With MVS, we obtain for Ga₄Co₄Fe₄NbTa₃ (No. 215) (remark: another spin order may be lower) a magnetic moment of 6.04 μB/formula unit.

Calculations on AuCu3-type ThSn3 (Pm-3m) with r2SCAN+rVV10 yield a net magnetic moment of 0.00 μB per formula unit.

With r2SCAN+rVV10, we obtain for Mn3Rh2Te8 (C2/m) a magnetic moment of 11.09 μB per formula unit.

With HSE06, we obtain for HgCu₂SiS₄ (No. 31) a total magnetization of 0.00 μB per formula unit.

With PBE, we obtain for Pd2VGa (I4/mmm) a magnetic moment of 0.00 μB per formula unit.

Calculations on Pt₃PdLi₄H₄ (No. 99) with vdW-DF-cx yield a total spin moment of 0.00 μB/formula unit.

With r²SCAN, we obtain for Cu₂CaBa₂O₆ (No. 139) a total spin moment of 0.00 μB per formula unit.

With PBEsol, we obtain for calcite-type AlBO₃ a total spin moment per formula unit of 0.00 μB.

With r²SCAN, we obtain for CoMnNbTi (No. 99) a total magnetization of 1.0 μB per formula unit.

With r2SCAN+D3, we obtain for Y₂C electride (No. 166) a magnetic moment of 0.29 μB per formula unit.

Calculations on MnGeF4 (C2/c) with PBE0 (remark: other calculations of this phase find no net moment) yield a magnetic moment per formula unit of 5.00 μB.

Calculations on RuTiO₄ (No. 65) with PBE (remark: other calculations of this phase find no net moment) yield a total spin moment of 1.32 μB/formula unit.

With r2SCAN-L, we obtain for B2 CoFe (Pm-3m) a magnetic moment of 4.58 μB per formula unit.

With PBE, we obtain for Cu₄Mn₂Sc₃Si₆ (No. 71) a total spin moment per formula unit of 0.00 μB.

With r²SCAN, we obtain for AlNi₄Co₂Ge₅ (No. 139) (remark: another spin order may be lower) a total magnetic moment per formula unit of 1.82 μB.

Calculations on pyroxmangite (MnSiO₃) (No. 2) with r2SCAN+U (remark: the magnetic order is undecided) yield a total spin moment of 0.00 μB per formula unit.

Calculations on Na2CuVSe4 (C2) with r2SCAN+rVV10 yield a magnetic moment of 0.00 μB/formula unit.

With r²SCAN, we obtain for Mo₃Sc₂Si₄ (No. 62) a total magnetic moment of 0.00 μB per formula unit.

With HSE06, we obtain for PtCo₃Fe (No. 11) a magnetic moment of 9.59 μB/formula unit.

With PBE, we obtain for TaMnP (Pnma) a magnetic moment of 0.00 μB/formula unit.

Calculations on Ni₂Fe₂Mn (No. 166) with PBEsol+SOC (remark: another spin order may be lower) yield a net moment of 9.79 μB/formula unit.

With r²SCAN, we obtain for Ba4SrAu2O8 (I4/mmm) a total spin moment of 0.00 μB/formula unit.

With r²SCAN, we obtain for V₂LiO₄ (No. 227) a net magnetic moment of 3.00 μB/formula unit.

With PBEsol, we obtain for VLaO₃ (No. 74) (remark: other calculations of this phase find no net moment) a total spin moment of 1.99 μB per formula unit.

With rVV10, we obtain for SnHfV2S8 (P2/m) (remark: another spin order may be lower) a total spin moment of 1.74 μB/formula unit.

With r2SCAN+rVV10, we obtain for KNaAl2S4 (P21) a total spin moment of 0.00 μB/formula unit.

Calculations on L12 Au₃Li with r²SCAN yield a magnetic moment of 0.00 μB/formula unit.

With LDA, we obtain for WMnN₂ (No. 194) (remark: other calculations of this phase find no net moment) a magnetic moment of 2.20 μB/formula unit.

Calculations on NpFr₂Cl₆ (No. 225) with r2SCAN+rVV10 yield a net moment of 3.00 μB/formula unit.

Calculations on BaSbO3Se (R-3) with r²SCAN yield a total spin moment per formula unit of 0.00 μB.

With r²SCAN, we obtain for SiC (No. 61) a total magnetic moment per formula unit of 0.00 μB.

Calculations on MnMoO4 (I41md) with r2SCAN+U yield a net magnetic moment of 5.00 μB per formula unit.